Simulation summary

At the ADP (force field) level, Nb shows a unit cell volume of 35.45 Å³ and a number of atoms in the cell of 2. At the optPBE-vdW level, Sc5Co4Sn (space group P4/mmm, tetragonal) shows a unit cell volume (Z = 1) of 168.0 Å³.